{"formula": "HfFe4Al8", "sg": "I4/mmm", "case": "at 10 GPa", "xc": "PBEsol+DMFT", "Sommerfeld coefficient [mJ/(mol K²)]": 124.68}
{"formula": "YFeGa2", "sg": "Cmmm", "xc": "r²SCAN", "hull distance [meV atom⁻¹]": 142, "cohesive energy (E_coh) [eV/atom]": 4.05, "Fermi-level density of states [per eV per atom]": 0.46, "bare linear specific-heat coefficient γ_b [mJ/(mol K²)]": 4.32, "ρ_calc [g/cm^3]": 6.31}
{"formula": "tetragonal Ni₂CuPt", "sg": "P4/mmm, No. 123", "xc": "PBEsol+DMFT", "Sommerfeld coefficient [mJ/(mol K²)]": 29.712}
{"formula": "rhombohedral CuAg₂Co", "sg": "R3m, No. 160", "case": "(112̄0) facet, slab thickness = 5.4 Å", "xc": "PBEsol+DMFT", "Sommerfeld coefficient [mJ/(mol K²)]": 91.84}
{"formula": "ThCr2Si2-type Co₂ScSi₂", "xc": "PBEsol+DMFT", "Sommerfeld coefficient [mJ/(mol K²)]": 7.530}
{"formula": "orthorhombic Ga₃NiCa₄", "sg": "Pmm2, No. 25", "xc": "r²SCAN", "hull distance [meV atom⁻¹]": 49, "cohesive energy (E_coh) [eV/atom]": 3.11, "Fermi-level density of states [per eV per atom]": 0.57, "bare linear specific-heat coefficient γ_b [mJ/(mol K²)]": 10.64, "ρ_calc [g/cm^3]": 3.53}
{"formula": "orthorhombic In₄Co₂Hf₅", "sg": "Pbam, No. 55", "xc": "r²SCAN", "hull distance [meV atom⁻¹]": 0.0, "cohesive energy (E_coh) [eV/atom]": 4.96, "Fermi-level density of states [per eV per atom]": 0.21, "bare linear specific-heat coefficient γ_b [mJ/(mol K²)]": 5.6, "ρ_calc [g/cm^3]": 11.56, "DFT+SOC formation energy [eV/atom]": -0.343}
{"formula": "cubic Co₆Y₁₂Sb", "sg": "Im3̄, No. 204", "xc": "r²SCAN", "hull distance [meV atom⁻¹]": 16, "cohesive energy (E_coh) [eV/atom]": 4.45, "Fermi-level density of states [per eV per atom]": 0.52, "bare linear specific-heat coefficient γ_b [mJ/(mol K²)]": 23.6, "ρ_calc [g/cm^3]": 5.56, "DFT+SOC formation energy [eV/atom]": -0.219}